PbSc2Te4 (space group I41/amd); r²SCAN+rVV10; unit cell volume 884.5 Å³; number of formula units Z 4
orthorhombic Sn3Ge3Si4 (space group Imm2, orthorhombic); DFT-LDA; unit cell volume 476.8 Å³; number of atoms in the cell 20
monoclinic LiNbO3 (lithium niobate) (space group C2/m, monoclinic); GGA-PBEsol; unit cell volume 473.6 Å³; number of formula units Z 8; volume per atom 11.84 Å³
rutile WO2 (space group P42/mnm); GGA-PBEsol; unit cell volume (6 atoms) 65.63 Å³; volume per atom 10.94 Å³
orthorhombic BaLa3Ru (space group Pmmm, orthorhombic); r²SCAN; unit cell volume (5 atoms) 201.8 Å³
rhombohedral Ba3Ir7O18 (space group R-3m, rhombohedral); r²SCAN; unit cell volume (hexagonal axes, 84 atoms) 1291 Å³
hexagonal Zr2TiAl3 (space group P63/mmc, hexagonal); EAM (force field); unit cell volume (12 atoms) 226.0 Å³
monoclinic K2ReI2Br4 (space group C2/m, monoclinic); r²SCAN+rVV10; unit cell volume 600.3 Å³; number of atoms in the cell 18
orthorhombic Al5Ge (space group Cmmm, orthorhombic); r²SCAN; unit cell volume 194.9 Å³; number of formula units Z 2
tetragonal CePdGa6 (space group P4/mmm, tetragonal); GGA-PBE; unit cell volume (8 atoms) 153.1 Å³
hexagonal Ti6InSn (space group P-6m2, hexagonal); MS2; unit cell volume 141.5 Å³; number of formula units Z 1
monoclinic Ag2MgO4 (space group P2/m, monoclinic); r²SCAN+rVV10; unit cell volume 98.56 Å³; number of formula units Z 1
Ag2CoVF7 (space group Imma); PBE+U; unit cell volume 624.8 Å³; number of atoms in the cell 44; volume per atom 14.20 Å³
tetragonal Co2PdFe4 (space group I4mm, tetragonal); r²SCAN; unit cell volume (Z = 2) 169.1 Å³; volume per atom 12.08 Å³
orthorhombic ZnGaO(BO3) (space group Pnma, orthorhombic); r²SCAN; unit cell volume 265.4 Å³; number of formula units Z 4
trigonal ZnCdSeTe (space group P3m1, trigonal); PET-OMAD-S (machine-learned potential); unit cell volume 337.1 Å³; number of formula units Z 3
tetragonal LiTlF4 (space group I41/a, tetragonal); r²SCAN+U; unit cell volume 282.2 Å³; number of atoms in the cell 24
monoclinic Sr2Ag2ZrSe2S3 (space group C2/m, monoclinic); r²SCAN; unit cell volume (Z = 2) 475.3 Å³
Au8InSn2 (space group C2/m); GGA-PBEsol; unit cell volume 408.4 Å³; number of formula units Z 2
trigonal W2Ti2S3Se5 (space group P3m1, trigonal); GFN1-xTB (tight binding); unit cell volume 215.8 Å³; number of atoms in the cell 12; volume per atom 17.98 Å³
tetragonal MnF3 (manganese(III) fluoride) (space group I4/mcm, tetragonal); r²SCAN+U; unit cell volume 223.2 Å³; number of atoms in the cell 16
orthorhombic Ca3La(BO3)3 (space group Amm2, orthorhombic); r²SCAN; unit cell volume 407.7 Å³; number of atoms in the cell 32; volume per atom 12.74 Å³
monoclinic Mg3In2Ga3 (space group C2/m, monoclinic); GGA-PBEsol; unit cell volume 324.6 Å³; number of formula units Z 2
Hf3Zr5N2 (space group Ibam); r²SCAN; unit cell volume 751.2 Å³; number of formula units Z 4; volume per atom 18.78 Å³